| compound | symmetry | theory | unit cell volume (hexagonal axes) [Å³] | number of atoms in the cell |
|---|---|---|---|---|
| Ga₃Hf₂Ni | R3̄m | r²SCAN | 283.0 | 18 |